Computed values

r²SCAN+rVV10 gives CdZnSn2As4 (space group I-4) a u_rms,∥c(Cd, 298 K) of 0.127 angstrom, an rms displacement of Cd perpendicular to c at 298 K of 0.124 angstrom, a u_rms,∥c(Zn, 298 K) of 0.119 angstrom, an rms displacement of Zn perpendicular to c at 298 K of 0.120 angstrom, a u_rms,∥c(Sn, 298 K) of 0.099 angstrom and an rms displacement of Sn perpendicular to c at 298 K of 0.102 angstrom.
r2SCAN predicts that LiGdPtSn (space group F-43m) has a magnetic moment per atom of 0.00 μ_B/atom.
HSE06 gives F-43m SiC(110) on F-43m BP(110) a valence-band edge of the film above that of the substrate of -1.62 eV.
r²SCAN+rVV10 predicts that Cs3KNa2As2 (space group P3m1) has a principal EFG component Vzz at the K site of 0.44 ×10²¹ V/m², a ηQ(K) of 0.00, a K quadrupolar coupling magnitude of 0.635 MHz and a highest ν_NQR(K) of 0.317 MHz.
r2SCAN gives Ba6Au2P (space group Pnnm) a Ba 5d partial density of states at the Fermi level per eV per Ba atom of 0.80, an Au 5d partial density of states at the Fermi level per eV per Au atom of 0.021 and a P 3p partial density of states at the Fermi level per eV per P atom of 0.30.
r²SCAN+rVV10 gives NaOsBr6 (space group C2/c) an energy separation to the next valence band of the same spin of 0.00 eV.
r²SCAN+SOC predicts that holes in CsLaNb2O7 (space group P4/mmm) has a peak thermoelectric power factor per relaxation time at 300 K of 12 ×10¹⁰ W/(m K² s), a peak thermoelectric power factor per relaxation time at 600 K of 29 ×10¹⁰ W/(m K² s) and a peak thermoelectric power factor per relaxation time at 900 K of 37 ×10¹⁰ W/(m K² s).
r2SCAN predicts that Cu2ZnSnSe3S (space group Cm) has a fraction of incident sunlight absorbed by an opaque specimen of 72 %, a visible transmittance T_vis at a film thickness of 10 nm of 62 %, a spectral extent of optical hyperbolicity of 0.00 eV and a mean imaginary part of the interband dielectric function from 800 to 2500 nm of 4.4.
r²SCAN+U and HSE06 gives Ca2NiTe4O10Cl2 (space group P-1) an εs of 15.2.
HSE06 predicts that the (11-20) surface of SrAg2Zn (space group R3m) (d_slab = 6.8 Å) (remark: doubtful: the cells may differ in a second way, such as a distortion that only some of them made, so their differences needn't come from the stated change) has a density of states N(E) averaged over approximately EF ± 0.2 eV of 0.430 states/eV per atom.
r²SCAN+rVV10 with HSE06 band edges gives the NbSe2/single-layer WSi2N4 junction (remark: this method failed a lab check: a barrier's change between two contacts, against spectra) an n-type barrier height of 2.337 eV and a p-type barrier height of 0.357 eV.
optB86b-vdW gives Ga2Al2N3Sb (space group Cmm2) a density of states N(E) averaged over approximately EF ± 0.2 eV of 0.325 states/eV per atom.
r2SCAN predicts that BaAg2BSe4 (space group I-42m) has a mean net atomic charge of Ag from Bader analysis of 0.32 e, a mean net atomic charge of Ba from Bader analysis of 1.46 e, a mean net atomic charge of B from Bader analysis of 0.88 e and a mean net atomic charge of Se from Bader analysis of -0.74 e.
LDA+SOC gives Li2RaGeSe4 (space group I-42m) a CBM effective mass of 0.40 m_0.
r²SCAN+U predicts that BiFe2GaO6 (space group C2/c) has a CBM effective mass of 2.00 m_0.
r2SCAN gives Ta7Ni (space group I4/mmm) (fixed V7Ni cell) an optical reflectivity at a wavelength of 589 nm of 71.00 %, a n at 589 nm of 3.798, an extinction coefficient k at 589 nm of 5.419, a n at 193 nm of 2.341 and an extinction coefficient k at 193 nm of 2.553.